We ran DFT-r2SCAN on SrCa2SiO in P4/mmm, #123 and found that its σ_abs/V for a small spherical nanoparticle in water at λ = 400–700 nm is 12 μm²/μm³ and its σ_abs/V for a small spherical nanoparticle in water at λ = 700–1350 nm is 4.3 μm²/μm³.
When MgAu2Ga in P63/mmc, #194 is calculated with DFT-r2SCAN, the σ_abs/V for a small spherical nanoparticle in water at λ = 400–700 nm is 18 μm²/μm³ and the σ_abs/V for a small spherical nanoparticle in water at λ = 700–1350 nm is 4.7 μm²/μm³.
We ran r2SCAN+rVV10 on Ca4Pt3Bi8 in P-4m2, #115 and found that its σ_abs/V for a small spherical nanoparticle in water at λ = 400–700 nm is 29 μm²/μm³ and its σ_abs/V for a small spherical nanoparticle in water at λ = 700–1350 nm is 3.8 μm²/μm³.
When KAuIn3 in I4mm is calculated with DFT-r2SCAN, the σ_abs/V for a small spherical nanoparticle in water at λ = 400–700 nm is 20 μm²/μm³ and the σ_abs/V for a small spherical nanoparticle in water at λ = 700–1350 nm is 4.9 μm²/μm³.